First-principles data

ScCu2GaO4 (P-3m1)
functional: PBEsol
polarization-averaged long-wavelength refractive index: 2.463